DFT results

r²SCAN+rVV10 gives rhombohedral Na2TiCl6 (space group No. 148) an electron effective mass m* of 8.90 m₀.
r²SCAN predicts that monoclinic NiWO4 (space group No. 13) has an electron effective mass m* of 1.02 m₀.
HSE06 with spin-orbit coupling where it matters, over all directions gives cubic TeO2 (space group No. 206) (carriers: electrons) an electron effective mass m* of 0.42 m₀.
r²SCAN predicts that cubic TlPuO3 (space group No. 227) has an electron effective mass m* of 0.56 m₀.
SCAN+rVV10 gives tetragonal ordered Cs1.5Rb0.5Se (space group No. 115) an electron effective mass m* of 0.33 m₀.
r²SCAN+rVV10 gives Cs2Cd3Cl8 (space group C2/m) an electron effective mass m* of 0.48 m₀.
r²SCAN+rVV10 predicts that orthorhombic Tl2InAt3 (space group No. 71) has an electron effective mass m* of 0.25 m₀.
r²SCAN gives orthorhombic Ca5MnN5 (space group No. 57) an electron effective mass m* of 2.10 m₀.
r²SCAN predicts that tetragonal Cs2CaH2F2 (space group No. 139) has an electron effective mass m* of 0.62 m₀.
r²SCAN gives tetragonal BaCdAsF (space group No. 129) an electron effective mass m* of 0.27 m₀.
r²SCAN gives monoclinic K2BaPbF8 (space group No. 10) an electron effective mass m* of 1.70 m₀.
r²SCAN predicts that tetragonal Na2ZnSnSe4 (space group No. 121) has an electron effective mass m* of 0.21 m₀.
r²SCAN+rVV10 gives orthorhombic Na3Ca2YbBiSb2 (space group No. 38) an electron effective mass m* of 0.31 m₀.
v2-sregTM gives rhombohedral MoS2 ([1-100], [0001] shear strain component = +3%) (remark: doubtful) an electron effective mass m* of 0.65 m₀. Experimentally, MoS2 (P63/mmc) has an electron mass of 0.85 m_e (approximate, electron-doped surface layer, density of order 1e13 cm-2, ARPES).
GGA-PBEsol predicts that NaZnAsO4 (space group I-4) has an electron effective mass m* of 0.43 m₀.
r²SCAN predicts that rhombohedral Mg2Zn3Se3Te2 (space group No. 160) has an electron effective mass m* of 0.16 m₀.
r²SCAN+rVV10 predicts that C4H9N4Sb (space group P-1) has an electron effective mass m* of 1.40 m₀.
HSE predicts that InAl3As2P2 (space group P3m1) has an electron effective mass m* of 0.35 m₀.
DFT-LDA predicts that α-GeSe (space group No. 62) (uniaxially strained by -0.75% along [010]) (remark: doubtful) has an electron effective mass m* of 0.24 m₀.
r²SCAN predicts that monoclinic KCoCrSe3 (space group No. 11) has an electron effective mass m* of 3.40 m₀.
r²SCAN+rVV10 predicts that monoclinic C9H10AgNO3 (space group No. 4) has an electron effective mass m* of 4.60 m₀.
r²SCAN+rVV10 predicts that orthorhombic La3ScTe6 (space group No. 58) has an electron effective mass m* of 0.42 m₀.
r²SCAN+D3(BJ) gives monoclinic C6F4I2 (space group No. 14) ((001)-plane biaxial strain: +2%) an electron effective mass m* of 0.78 m₀.
WC gives cubic K2NaIrH6 (space group No. 225) an electron effective mass m* of 0.47 m₀.